Computed values

| Crystal | Symmetry | System | Method | Debye temperature from elastic wave velocities [K] |
|---|---|---|---|---|
| LaYCd₆ | No. 123 | (1+1) SL | DFT-PBEsol | 204.6 |